Simulation summary

We ran r²SCAN on Ga3Mg in Pm-3m and found that its plasma energy is 9.70 eV, its square root of the mean-square Fermi velocity is 14.0 ×10⁵ m/s and its ρλ is 7.78 ×10⁻¹⁶ Ω m². When AuY6S5 in C2/m is calculated with r²SCAN, the plasma energy is 2.52 eV, the square root of the mean-square Fermi velocity is 3.83 ×10⁵ m/s, the ρλ is 31.9 ×10⁻¹⁶ Ω m², the ω_p,min is 2.13 eV, the maximum plasma frequency is 2.77 eV and the product of resistivity and electron mean free path along the most favourable axis is 26.4 ×10⁻¹⁶ Ω m². When Sc4AlSnN in Cmcm is calculated with r²SCAN, the plasma energy is 0.84 eV, the square root of the mean-square Fermi velocity is 2.76 ×10⁵ m/s, the ρλ is 204 ×10⁻¹⁶ Ω m², the ω_p,min is 0.70 eV, the maximum plasma frequency is 1.04 eV and the product of resistivity and electron mean free path along the most favourable axis is 135 ×10⁻¹⁶ Ω m². We ran r²SCAN on SnRh3La3 in Cmcm and found that its plasma energy is 2.91 eV, its square root of the mean-square Fermi velocity is 2.99 ×10⁵ m/s, its ρλ is 19.5 ×10⁻¹⁶ Ω m², its ω_p,min is 2.30 eV, its maximum plasma frequency is 3.59 eV and its product of resistivity and electron mean free path along the most favourable axis is 14.3 ×10⁻¹⁶ Ω m². We ran r²SCAN on Sn3AgLa5 in P6_3/mcm and found that its plasma energy is 1.80 eV, its square root of the mean-square Fermi velocity is 2.80 ×10⁵ m/s, its ρλ is 45.8 ×10⁻¹⁶ Ω m², its ω_p,min is 1.20 eV, its maximum plasma frequency is 2.61 eV and its product of resistivity and electron mean free path along the most favourable axis is 22.2 ×10⁻¹⁶ Ω m². When InAu6 in R-3 is calculated with r²SCAN, the plasma energy is 8.02 eV, the square root of the mean-square Fermi velocity is 12.4 ×10⁵ m/s, the ρλ is 9.75 ×10⁻¹⁶ Ω m², the ω_p,min is 7.77 eV, the maximum plasma frequency is 8.14 eV and the product of resistivity and electron mean free path along the most favourable axis is 9.75 ×10⁻¹⁶ Ω m². We ran r²SCAN on Ni3Ca5 in I4/mcm and found that its plasma energy is 1.97 eV, its square root of the mean-square Fermi velocity is 2.44 ×10⁵ m/s, its ρλ is 35.3 ×10⁻¹⁶ Ω m², its ω_p,min is 1.84 eV, its maximum plasma frequency is 2.19 eV and its product of resistivity and electron mean free path along the most favourable axis is 28.7 ×10⁻¹⁶ Ω m². When ZnMg2Ba in R3m is calculated with r²SCAN, the plasma energy is 3.65 eV, the square root of the mean-square Fermi velocity is 5.12 ×10⁵ m/s, the ρλ is 22.0 ×10⁻¹⁶ Ω m², the ω_p,min is 2.44 eV, the maximum plasma frequency is 4.13 eV and the product of resistivity and electron mean free path along the most favourable axis is 18.9 ×10⁻¹⁶ Ω m².